Simulation summary

## MgFeSb6 (space group C2/m, monoclinic)
r2SCAN+rVV10 results
theoretical band gap with spin-orbit coupling: 0.00 eV

## CoPd12Cu6 (space group R-3, rhombohedral)
DFT (r2SCAN) results
states at the Fermi level per eV per atom of its element (Co 3d): 0.46
states at the Fermi level per eV per atom of its element (Pd 4d): 0.96
states at the Fermi level per eV per atom of its element (Cu 3d): 0.23

## FrKBr2 (space group R-3m, rhombohedral)
r2SCAN+rVV10 results
mean electron mass: 0.37 electron masses

## Zn2Sn2As3P (space group C2, monoclinic)
HSE06+SOC results
undoped Seebeck coefficient (600 K): -541 μV/K
undoped Seebeck coefficient (900 K): -347 μV/K

## Ni5Pd4 (space group I4/mmm, tetragonal)
r2SCAN+SOC results
spin magnetisation: 0.56 T

## InGaAsP (space group I2_12_12_1, orthorhombic)
DFT (r2SCAN) results
density: 5.00 g/cm³
energy above competing phases: 38 meV/atom
cohesive energy: 3.29 eV/atom

## SrAs2O6 (space group P63/mcm)
DFT (r2SCAN) results
mean on site force constant (Sr): 118 N/m
mean on site force constant (As): 598 N/m
mean on site force constant (O): 277 N/m

## LiRhP (space group P4/nmm, tetragonal)
DFT (r2SCAN) results
permittivity at 633 nm (ε1): 7.1
permittivity at 633 nm (ε2): 6.9

## HfTa3Mn8 (space group P3m1, trigonal)
DFT (r2SCAN) results
field gradient Vzz (Hf): -7.65 ×10²¹ V/m²
field gradient's asymmetry (Hf): 0.81
quadrupole coupling size (Hf): 623 MHz
highest NQR line (Hf): 124 MHz

## Ge4SSe3 (space group Pm)
rev-vdW-DF2 results
volume: 23.0 Å³ per atom

## Zr3FeIr2 (space group Cmmm, orthorhombic)
DFT (r2SCAN) results
states at the Fermi level per eV per atom of its element (Zr 4d): 0.54
states at the Fermi level per eV per atom of its element (Fe 3d): 0.47
states at the Fermi level per eV per atom of its element (Ir 5d): 0.59

## Zr2SnC MAX phase (space group P6_3/mmc, hexagonal)
PBE+D3 results
elastic constant C33: 246 GPa
elastic constant C44: 100 GPa
elastic constant C66: 88.1 GPa

## iron(111) on RbSmO2(0001)
r2SCAN+rVV10 results
shortest distance across: 3.78 Å
interface dipole: 2.24 eV

## Sc2CH2 (space group P-3m1, trigonal)
DFT (r2SCAN) results
absorption of a small sphere in water (400 to 700 nm): 16 μm²/μm³
absorption of a small sphere in water (700 to 1350 nm): 2.3 μm²/μm³

## LiO3(110) surface (space group Imm2, orthorhombic), O-terminated, with LiO beneath
DFT (r2SCAN) results
outer atoms move out from slab middle (O): -0.10 Å

## Zr4SiN2 (space group Cmcm, orthorhombic)
DFT (r2SCAN) results
resistivity rise at 300 K: 0.41 % per K
resistivity at 77 K: 7.4 μΩ cm
resistivity of 8nm wire along best of three axes at 300 K: 57 μΩ cm
current weighted mean free path at 300 K: 3.6 nm
Drude lifetime at 300 K: 8.7 fs
electronic thermal conductivity by Wiedemann Franz at 300 K: 11 W/(m K)

## Mg3Sb (space group I4/mmm, tetragonal)
DFT (r2SCAN) results
permittivity at 633 nm (ε1): -6.8
permittivity at 633 nm (ε2): 26

## Sc4PtNi2Al (space group R-3m, rhombohedral)
PET-OMAD-S (machine-learned potential) results
volume: 16.8 Å³ per atom

## Nb33B6N14 (space group P321, trigonal)
DFT (r2SCAN) results
density: 8.02 g/cm³
energy above competing phases: 45 meV/atom
cohesive energy: 6.94 eV/atom
states at Fermi level: 0.37 per eV per atom

## PrFeN2 (space group Cmcm, orthorhombic), double counting: following, bands: pbesol, kelvin: 600, wavelength: 633
PBEsol+DMFT at 600 K with a U on the anions results
remark: as a metal, which may be false; 4f levels left out
paramagnet's gap in DMFT's optics: 0.0 eV
reflectance at 633 nm by DMFT: 30 %
absorption coefficient at 633 nm by DMFT: 25.6 per μm
weight of the conductivity under 0.5 eV by DMFT, as a share of the bands': 13 %
solar absorptance of a metal's flat surface by DMFT: 70 %
daylight transmittance of a metal's 10 nm film by DMFT: 53 %

## BaCeGeO5 (space group C2/c)
DFT (r2SCAN) results
energy above hull: 62 meV/atom
cohesive energy: 5.91 eV/atom
density: 5.40 g/cm³

## RbTl2MoCl8 (space group P2/m, monoclinic)
hybrid DFT (HSE06) results
sizes of the largest moments within atomic spheres (Mo): 1.76 μB
sizes of the largest moments within atomic spheres (Tl): 0.19 μB

## Zr3FeRh2 (space group P4/mmm)
DFT (r2SCAN) results
energy of formation: -0.58 eV per atom

## La4Co2In5 (space group P2/m, monoclinic)
DFT (r2SCAN) results
magnetisation: 0.054 T
spin polarisation at Fermi level: -20 %

## InN (space group F-43m), +1.6% biaxial strain in the (001) plane, other dimensions held
DFT (r2SCAN) results
lowest optical phonon at the zone centre (negative if imaginary): 430.5 cm⁻¹

## AgGa3As2Se2 (space group P-4m2, tetragonal), CB electrons
HSE06+SOC results
highest power factor over relaxation time (with a coefficient of at least 100 microvolt per K, 600 K): 3.1 ×10¹⁰ W/(m K² s)
highest power factor over relaxation time (with a coefficient of at least 100 microvolt per K, 900 K): 7.1 ×10¹⁰ W/(m K² s)

## K5Ce2(SO4)6·H2O (space group Cc)
r2SCAN+U results
states at the Fermi level per eV per atom of its element (Ce 5d): 0.015
states at the Fermi level per eV per atom of its element (Ce 4f): 5.17
states at the Fermi level per eV per atom of its element (H 1s): 0.00
states at the Fermi level per eV per atom of its element (S 3p): 0.001
states at the Fermi level per eV per atom of its element (O 2p): 0.016

## thortveitite-type Mg2P2O7, CB electrons
r2SCAN+SOC results
highest power factor over relaxation time (300 K): 2.9 ×10¹⁰ W/(m K² s)
highest power factor over relaxation time (600 K): 8.0 ×10¹⁰ W/(m K² s)
highest power factor over relaxation time (900 K): 14 ×10¹⁰ W/(m K² s)

## K2NaTaTe4 (space group I-42m, tetragonal)
r2SCAN+rVV10 results
electrons per atom (filled shells, Te 5p): 4.7
band centre from the valence band top (filled shells, Te 5p): -1.67 eV

## Ti7Al6 (space group R-3m, rhombohedral)
DFT (r2SCAN) results
states at the Fermi level: 0.59 per eV per atom

## Zr2TeSe (space group Pmc2_1, orthorhombic), (1,1) superlattice
AM05 results
theoretical band gap: 0.00 eV

## MgFe4P12 (space group Im-3, cubic)
DFT (r2SCAN) results
absorption of a small sphere in water (400 to 700 nm): 4.5 μm²/μm³
absorption of a small sphere in water (700 to 1350 nm): 2.5 μm²/μm³